Calculated properties

Sc2Pd4ZnIn (R-3m); PET-OMAD-S (machine-learned potential); cell volume V (hexagonal axes, 24 atoms) 389.5 Å³
W2Cu3Pt9Ni2 (Fmm2); MACE-MPA-0 (machine-learned potential); unit cell volume 921.9 Å³; number of formula units Z 4
Mg2GaAsN4 (Pmn21); r2SCAN meta-GGA; unit cell volume 188.3 Å³; number of formula units Z 2
BaFe2O4 (Cm); PBE+U; volume of the conventional unit cell (56 atoms) 903.3 Å³; volume per atom 16.13 Å³
Cu2ZrGeS4 (P2/m); r2SCAN meta-GGA; unit cell volume (8 atoms) 152.6 Å³
Rb2GeBr2I2 (I4/mmm); GGA-PBEsol; cell volume (Z = 2) 534.0 Å³
CuZnSn2O6 (R3); GGA-PBE; unit cell volume (hexagonal axes) 355.7 Å³; number of atoms in the cell 30
NaAgClBr (R3m); GGA-PBEsol; cell volume (hexagonal axes, 12 atoms) 272.5 Å³; volume per atom 22.71 Å³
Sc2CuAl3 (P63/mmc); r2SCAN meta-GGA; conventional cell volume (Z = 2) 204.1 Å³
WNbMo2 (P2/m); revPBE; unit cell volume 66.35 Å³; number of atoms in the cell 4
Ba2Mg (I4/mmm); r2SCAN meta-GGA; cell volume 303.8 Å³; number of atoms in the cell 6
Ba2SrCaTe4 (P2/m); PET-MAD-S 1.6 (machine-learned potential); volume of the unit cell 313.2 Å³; number of formula units Z 1
Co2CrTe4 (P-42m); rVV10 (remark: not the ground state); cell volume V 182.5 Å³; number of atoms in the cell 7
CaGeSi (R-3m); r2SCAN meta-GGA; conventional cell volume (hexagonal axes) 403.9 Å³; number of atoms in the cell 18; volume per atom 22.44 Å³
La2Ag5Al5 (Pmmm); GGA-PBEsol; unit cell volume 234.1 Å³; number of formula units Z 1
Nb7Co6 μ phase; GGA-PBE; unit cell volume (hexagonal axes, 39 atoms) 558.0 Å³
K2AsF5 (I4mm); SCAN+rVV10; volume of the conventional unit cell (16 atoms) 257.2 Å³; volume per atom 16.07 Å³
Zn4In15GaO4N16 (P1); r²SCAN+rVV10; cell volume V 579.6 Å³; number of formula units Z 1
Hg2SiO4 (Fddd); HSE06 hybrid DFT; unit cell volume (Z = 8) 843.9 Å³
CsAgHfF6 (P312); DFT-LDA; volume of the conventional unit cell (9 atoms) 174.8 Å³
SnO2 (P6322); GGA-PBE; cell volume 298.7 Å³; number of atoms in the cell 12
TaGa2Ge2 (Pn-3m); r2SCAN meta-GGA; unit cell volume 208.0 Å³; number of atoms in the cell 10
Mo2WGa3O12 (C2/m); SevenNet-l3i5 (machine-learned potential); unit cell volume (36 atoms) 400.5 Å³
Au4ZnAl (C2/c); r2SCAN meta-GGA; unit-cell volume 409.9 Å³; number of atoms in the cell 24; volume per atom 17.08 Å³
Y3SbSe (Pnma); r²SCAN+rVV10; unit-cell volume (20 atoms) 532.4 Å³
CaRu2O6 (P-31m); MACE-MPA-0 (machine-learned potential); cell volume V (Z = 1) 119.5 Å³
Sr8Ga7 (P213); r2SCAN meta-GGA; volume of the unit cell 1925 Å³; number of formula units Z 4; volume per atom 32.09 Å³
Co4CuAgSn8 (C2/m); r2SCAN meta-GGA; volume of the conventional unit cell 531.7 Å³; number of atoms in the cell 28
Ni4Au2Si7 (C2/m); r2SCAN meta-GGA; unit cell volume 358.0 Å³; number of formula units Z 2
Pt3Au2CuSn6 (P-3m1); rSCAN; volume of the conventional unit cell (12 atoms) 249.7 Å³; volume per atom 20.81 Å³
Zr2PtSb4 (P21/m); r²SCAN+rVV10; conventional cell volume (Z = 4) 637.8 Å³; volume per atom 22.78 Å³
NaRhSe2 (R-3m); GGA-PBEsol; unit cell volume (hexagonal axes, 12 atoms) 241.7 Å³